interface between Pt(001) and X1 oxyorthosilicate-type La2SiO5(100) by r2SCAN+rVV10 -> interlayer distance at the interface 2.20 Å